| formula | symmetry | system | method | remark | net magnetic moment μ [Bohr magnetons per atom] | experiment |
|---|---|---|---|---|---|---|
| TiTa2VS8 | P2/m | - | r2SCAN+rVV10 | - | 0.16 | - |
| Rb2NaRuF6 | Fm-3m | - | DFT-r2SCAN | - | 0.00 | - |
| CaSe | F-43m | - | r2SCAN+rVV10 | - | 0.00 | - |
| Sc₇In₃S₁₂ | C2/c, #15 | - | r2SCAN+rVV10 | - | 0.00 | - |
| CrPd₄Au₃ | Pmma, #51 | - | DFT-r2SCAN | - | 0.00 | - |
| rhodium orthovanadate | Cmcm, #63 | - | r2SCAN+U | - | 0.00 | - |
| Zr₇TiNi₄ | Imma, #74 | - | DFT-r2SCAN | - | 0.00 | - |
| CeRhAl4Si2 | P4/mmm | - | DFT-r2SCAN | - | 0.00 | - |
| TiVTc₂ | Fm-3m, #225 | - | DFT-r2SCAN | - | 0.00 | - |
| K₃OsO₄(OH)₂ | P2₁/m, #11 | - | DFT-r2SCAN | - | 0.08 | - |
| K2EuSi4O10F | P21/m | - | DFT-r2SCAN | - | 0.33 | - |
| triiron aluminide | Fm-3m, #225 | +2% biaxial strain in the (001) plane, other dimensions held | SCAN | - | 1.90 | unstrained Fe3Al (Fm-3m): saturation moment per atom 1.3 μB |
| pyrochlore erbium stannate | - | - | DFT-r2SCAN | 4f moments left out | 0.00 | - |
| LiCe3Pu3S8 | R-3m | - | DFT-r2SCAN | - | 0.00 | - |
| BiIr₂O₇ | Imma, #74 | - | r2SCAN+rVV10 | the magnetic order is undecided | 0.00 | - |
| Tl₃BiNp₂O₉ | P-3m1, #164 | - | DFT-r2SCAN | - | 0.00 | - |
| K₃Pb₂US₆ | C2/m, #12 | - | r2SCAN+rVV10 | - | 0.08 | - |
| La₄Sb₃ | I-43d, #220 | - | r2SCAN+rVV10 | - | 0.00 | - |
| Co2Nb2O7 | C2/m | - | r2SCAN+U | - | 0.00 | - |
| Ca3CuRhO6 | C2/c | - | DFT-r2SCAN | - | 0.00 | - |
| TmPd₆Si₄ | P-6m2, #187 | - | DFT-r2SCAN | 4f moments left out | 0.00 | - |
| Mg₃MnPd₆ | P2₁/m, #11 | - | DFT-r2SCAN | - | 0.00 | - |
| CsNa₂MoF₆ | P2₁/c, #14 | - | r2SCAN+U | - | 0.30 | - |
| CsPu₂Cl₅ | Immm, #71 | - | r2SCAN+rVV10 | - | 1.50 | - |
| Zr₃Si₂AsS₃ | Pmmn, #59 | - | DFT-r2SCAN | - | 0.00 | - |
| ZnSn₂Cl₆ | P-1, #2 | - | DFT-r2SCAN | - | 0.00 | - |
| NaCa₂OsO₆ | P2₁/c, #14 | - | r2SCANh | the magnetic order is undecided | 0.10 | - |
| Ce₃BeCrS₇ | P6₃, #173 | - | DFT-r2SCAN | - | 0.25 | - |
| NpSbTe | P4/nmm | - | MVS | - | 1.31 | - |
| CuInO(AsO₄) | P2₁/c, #14 | - | r2SCAN+rVV10 | - | 0.00 | - |
| Sr₂GaSbO₆ | R-3, #148 | - | DFT-HSE06 | - | 0.00 | - |
| platinous iodide | Im-3m, #229 | - | DFT-r2SCAN | - | 0.00 | - |